Calculated properties

r²SCAN run on Nb6Cu7 (R-3m) finished: cell volume (hexagonal axes, Z = 3) = 562.8 Å³, volume per atom = 14.43 Å³
r²SCAN run on ScRu2Sn (P4/mmm) finished: volume of the conventional unit cell (4 atoms) = 64.68 Å³, volume per atom = 16.17 Å³
GGA-PBEsol run on Pd5Mn (Cmmm) finished: volume of the unit cell = 172.7 Å³, number of atoms in the cell = 12
r²SCAN run on monoclinic Sr3Ge2Si2 (C2/m, no. 12) finished: unit cell volume = 373.4 Å³, number of atoms in the cell = 14
GFN1-xTB (tight binding) run on rhombohedral RuNi3Si8 (R-3m, no. 166) finished: unit cell volume (hexagonal axes) = 548.8 Å³, number of atoms in the cell = 36
MACE-MPA-0 (machine-learned potential) run on tetragonal Mn3AuN (P-4m2, no. 115) (remark: doubtful) finished: volume of the unit cell = 62.72 Å³, number of atoms in the cell = 5, volume per atom = 12.54 Å³
r²SCAN run on tetragonal Mg2HgIn2SnGe2P8 (P-4, no. 81) finished: unit cell volume (Z = 1) = 380.3 Å³, volume per atom = 23.77 Å³
PET-OMat-S (machine-learned potential) run on calcite calcium carbonate finished: conventional cell volume (hexagonal axes) = 381.3 Å³, number of formula units Z = 6